DFT results

| crystal | space group | case | functional | remark | result |
|---|---|---|---|---|---|
| half-Heusler LiInSn | - | - | DFT-r2SCAN | - | electronic density of states near the Fermi level (within about 0.2 eV) 0.028 states/eV per atom |
| Cd3 Se3 Sn1 Te1 | P4mm | - | DFT (LDA) | - | electronic density of states near the Fermi level (within about 0.2 eV) 0.203 states/eV per atom |
| Al1 Ga1 N1 P1 | Pmm2 | - | DFT-PBEsol | doubtful | electronic density of states near the Fermi level (within about 0.2 eV) 0.049 states/eV per atom |
| Fe2 Ni3 Pt3 | P4mm | -2% (001) biaxial strain | DFT-PBEsol | - | electronic density of states near the Fermi level (within about 0.2 eV) 0.898 states/eV per atom; spin polarization near the Fermi level -57.48 %; largest single-site spin moment (m<sub>max</sub>) 2.997 μB; strain energy E<sub>s</sub> 10.35 meV per atom; average in-plane stress (tensile positive) -6.807 GPa |